Q: What does HISS give for InZnAgHf in P4mm?
A: The density of states within about 0.2 eV of the Fermi energy is 0.348 states/eV per atom and the Fermi-surface average of vF is 6.986 10⁵ m/s.

Q: What does r2SCAN+rVV10 give for P63/mmc Mo2GaC(0001) on Fm-3m K2SiF6(110)?
A: The shortest distance across the interface is 2.22 Å and the dipole potential step across the interface is 1.86 eV.

Task: estimate the DFT-HSE06 result for AuCsSe in Cmcm.
Answer: calculated electronic band gap 2.58 eV

Q: What does DFT-r2SCAN give for Zn3Ta2O8 in C2/c?
A: The average Zn Bader charge is 1.37 e, the average Ta Bader charge is 3.02 e and the average O Bader charge is -1.27 e.